DFT results

## wurtzite-stannite Cu<sub>2</sub>MgSiSe<sub>4</sub>, missing Cu atom
DD-RSH-CAM results
transition level ε(0/-) measured from the VBM: 0.11 eV
transition level ε(0/-) measured down from the CBM: 2.80 eV

## Ba<sub>2</sub>GaNbO<sub>6</sub> (Fm-3m, no. 225), interstitial O
r2SCAN with HSE06 band edges results
remark: further charges may be stable
transition level ε(+/0) measured from the VBM: 0.93 eV
transition level ε(+/0) measured down from the CBM: 3.88 eV
transition level ε(0/2-) measured from the VBM: 3.28 eV
transition level ε(0/2-) measured down from the CBM: 1.53 eV

## LiCl·H<sub>2</sub>O (Cmcm, no. 63), interstitial O
HSE06 results
transition level ε(2+/+) measured from the VBM: 0.46 eV
transition level ε(2+/+) measured down from the CBM: 6.48 eV
transition level ε(+/0) measured from the VBM: 0.87 eV
transition level ε(+/0) measured down from the CBM: 6.07 eV
transition level ε(0/2-) measured from the VBM: 3.19 eV
transition level ε(0/2-) measured down from the CBM: 3.75 eV

## YAgSe<sub>2</sub> (P2<sub>1</sub>2<sub>1</sub>2<sub>1</sub>, no. 19), substitutional Mg on the Y site
HSE06 results
transition level ε(0/-) measured from the VBM: 0.03 eV
transition level ε(0/-) measured down from the CBM: 2.03 eV

## RbSb<sub>2</sub> (C2/m, no. 12), missing Sb atom, Wyckoff position 4i (0.43, 0, 0.18)
HSE06 results
transition level ε(0/-) measured from the VBM: 0.08 eV
transition level ε(0/-) measured down from the CBM: 0.80 eV

## ordered Ga<sub>0.25</sub>Al<sub>0.75</sub>N (Pm, no. 6), N antisite on the Al site, Wyckoff 1b, (x, y, z) = (1.0, 0.5, 0.5)
HSE06 results
transition level ε(2+/+) measured from the VBM: 1.23 eV
transition level ε(2+/+) measured down from the CBM: 3.70 eV
transition level ε(+/0) measured from the VBM: 2.11 eV
transition level ε(+/0) measured down from the CBM: 2.82 eV
transition level ε(0/-) measured from the VBM: 2.83 eV
transition level ε(0/-) measured down from the CBM: 2.10 eV

## HfO2 (Pca21), Sc on Hf's site next to Ta on Hf's site
HSE06 results
remark: some electrons of Sc_Hf–Ta_Hf(-6) may be the host's own; Sc_Hf–Ta_Hf(-6) may not be converged; some electrons of Sc_Hf–Ta_Hf(-8) may be the host's own; Sc_Hf–Ta_Hf(-8) may not be converged
transition level ε(6-/8-) measured from the VBM: 5.93 eV
transition level ε(6-/8-) measured down from the CBM: 0.15 eV

## ordered GaSb<sub>0.125</sub>As<sub>0.875</sub> (F-43m, no. 216), Sb antisite on the Ga site, 16e (0.62, 0.62, 0.62)
HSE06 results
remark: further charges may be stable
transition level ε(2+/+) measured from the VBM: 0.51 eV
transition level ε(2+/+) measured down from the CBM: 0.40 eV
transition level ε(+/0) measured from the VBM: 0.87 eV
transition level ε(+/0) measured down from the CBM: 0.04 eV

## RbAuBr<sub>4</sub> (P2<sub>1</sub>/c, no. 14), substitutional F on the Br site, 4e (0.11, 0.01, 0.38)
r2SCAN+rVV10 with HSE06 band edges results
transition level ε(+/0) measured from the VBM: 0.41 eV
transition level ε(+/0) measured down from the CBM: 2.02 eV

## PtSi3As2 (P1), Ge on As's site, site 1a at 0.44 0.69 0.31
HSE06 results
transition level ε(0/-) measured from the VBM: 0.00 eV
transition level ε(0/-) measured down from the CBM: 0.76 eV

## monoclinic ZrO<sub>2</sub> (P2<sub>1</sub>/c, no. 14), substitutional C on the O site adjacent to the H interstitial
r2SCAN results
transition level ε(3+/+) measured from the VBM: 1.87 eV
transition level ε(+/-) measured from the VBM: 2.16 eV
transition level ε(-/3-) measured from the VBM: 4.17 eV

## beta-Ga<sub>2</sub>O<sub>3</sub>, substitutional Ca on the Ga site adjacent to a missing O atom
r2SCAN results
transition level ε(3+/2+) measured from the VBM: -0.45 eV
transition level ε(2+/+) measured from the VBM: -0.24 eV
transition level ε(+/-) measured from the VBM: 2.10 eV

## ordered BaZr<sub>0.5</sub>Ti<sub>0.5</sub>O<sub>3</sub> (Fm-3m, no. 225), Zr antisite on the Ba site
HSE06 results
remark: further charges may be stable
transition level ε(2+/+) measured from the VBM: 3.72 eV
transition level ε(2+/+) measured down from the CBM: 0.14 eV

## Sr<sub>4</sub>RhTaO<sub>8</sub> (Cmmm, no. 65), substitutional N on the O site, Wyckoff position 8o (0.25, 0, 0.25)
HSE06 results
transition level ε(+/0) measured from the VBM: 0.53 eV
transition level ε(+/0) measured down from the CBM: 2.97 eV
transition level ε(0/-) measured from the VBM: 0.91 eV
transition level ε(0/-) measured down from the CBM: 2.59 eV

## CaGaO(BO<sub>3</sub>) (Ccc2, no. 37), substitutional Si on the B site
HSE06 results
transition level ε(+/0) measured from the VBM: 4.87 eV
transition level ε(+/0) measured down from the CBM: 0.99 eV
transition level ε(0/-) measured from the VBM: 5.08 eV
transition level ε(0/-) measured down from the CBM: 0.77 eV

## AgIn2PSe2 (I-4m2), Sr on Ag's site
HSE06 results
transition level ε(+/0) measured from the VBM: 0.85 eV
transition level ε(+/0) measured down from the CBM: 0.01 eV

## hexagonal La2O3 (P-3m1), Ge on La's site next to N on O's site
r2SCAN results
remark: the host may rearrange around Ge_La–N_O(-2)
transition level ε(0/2-) measured from the VBM: 2.92 eV

## MgAgAs-type ScAuSn, interstitial Au
r2SCAN with HSE06 band edges results
transition level ε(0/-) measured from the VBM: 0.06 eV
transition level ε(0/-) measured down from the CBM: 0.25 eV

## Zn<sub>3</sub>TeSe<sub>2</sub> (Cc, no. 9), substitutional F on the Te site
r2SCAN+rVV10 with HSE06 band edges results
transition level ε(+/-) measured from the VBM: 1.57 eV
transition level ε(+/-) measured down from the CBM: 0.70 eV

## double perovskite Ca<sub>3</sub>TeO<sub>6</sub>, missing O atom, 4e (0.17, 0.18, 0.45)
r2SCAN with HSE06 band edges results
remark: further charges may be stable
transition level ε(2+/0) measured from the VBM: 2.44 eV
transition level ε(2+/0) measured down from the CBM: 3.02 eV

## SrMgB<sub>2</sub>O<sub>5</sub> (P2<sub>1</sub>/c, no. 14), H interstitial
r2SCAN with HSE06 band edges results
transition level ε(+/-) measured from the VBM: 3.72 eV
transition level ε(+/-) measured down from the CBM: 2.90 eV

## ordered AgIn<sub>0.5</sub>Al<sub>0.5</sub>O<sub>2</sub> (P-3m1, no. 164), substitutional Ho on the Ag site
r2SCAN with HSE06 band edges results
remark: further charges may be stable; 4f levels left out
transition level ε(2+/+) measured from the VBM: 1.98 eV
transition level ε(2+/+) measured down from the CBM: 0.06 eV

## Bi<sub>25</sub>GaO<sub>39</sub> (P1, no. 1), missing O atom, Wyckoff position 1a (0.97, 0.59, 0.1)
DD-RSH-CAM results
remark: further charges may be stable
transition level ε(2+/0) measured from the VBM: 3.33 eV
transition level ε(2+/0) measured down from the CBM: 0.71 eV

## InGaZnO4 (P2/m), W on In's site next to interstitial H, an ordered alloy
PBE0 results
transition level ε(3+/2+) measured from the VBM: 2.80 eV